Compound; Symmetry; Method; Result; experiment
indium fluoride; Pnma, no. 62; r2SCAN; "energy above hull (E_hull) 0.0 meV/atom; energy of cohesion 4.06 eV per atom; crystal density 4.61 g/cm3"; "InF3 (R-3c): cohesive energy = 4.31 eV per atom (heats of formation); InF3 (hexagonal, R-3c): density = 4.39 g/cm³ (298 K)"
K3BiCd2O6; C2/m, no. 12; r2SCAN; "energy above hull (E_hull) 0.0 meV/atom; energy of cohesion 3.43 eV per atom; crystal density 5.87 g/cm3; formation energy E_f calculated with spin–orbit coupling (SOC) -1.388 eV per atom"; -
VP2O7; P-1, no. 2; r2SCAN+U; "energy above hull (E_hull) 0.0 meV/atom; crystal density 2.97 g/cm3"; -
CsMnPuCl6; P312, no. 149; r2SCAN+U+rVV10; "energy above hull (E_hull) 70 meV/atom; crystal density 3.46 g/cm3; formation energy E_f calculated with spin–orbit coupling (SOC) -2.100 eV per atom"; -
Fe2AlO4; P4122, no. 91; r2SCAN+U; "energy above hull (E_hull) 12 meV/atom; crystal density 4.67 g/cm3"; -
BaFeTeO6; C2, no. 5; r2SCAN; "energy above hull (E_hull) 0.0 meV/atom; energy of cohesion 4.68 eV per atom; crystal density 5.18 g/cm3; formation energy E_f calculated with spin–orbit coupling (SOC) -1.784 eV per atom"; -
SnB12H12; C2/c, no. 15; r2SCAN; "energy above hull (E_hull) 0.0 meV/atom; energy of cohesion 4.39 eV per atom; crystal density 1.76 g/cm3; formation energy E_f calculated with spin–orbit coupling (SOC) -0.164 eV per atom"; -
Ca2AgO3; C2/m; r2SCAN; "energy above hull (E_hull) 39 meV/atom; energy of cohesion 4.78 eV per atom; crystal density 4.85 g/cm3"; -
GdNpPO; Pmc21; r2SCAN; "energy above hull (E_hull) 277 meV/atom; energy of cohesion 5.72 eV per atom; crystal density 7.80 g/cm3; formation energy E_f calculated with spin–orbit coupling (SOC) -2.027 eV per atom"; -
LiGd2RuO6; P21/c, no. 14; r2SCAN; "energy above hull (E_hull) 0.0 meV/atom; energy of cohesion 5.97 eV per atom; crystal density 7.47 g/cm3"; -
K2InVCl6; P-1, no. 2; r2SCAN+U+rVV10; "energy above hull (E_hull) 113 meV/atom; crystal density 2.74 g/cm3"; -
Rb2GeTe2Se; C2/m, no. 12; r2SCAN+rVV10; "energy above hull (E_hull) 15 meV/atom; energy of cohesion 3.08 eV per atom; crystal density 4.15 g/cm3; formation energy E_f calculated with spin–orbit coupling (SOC) -0.838 eV per atom"; -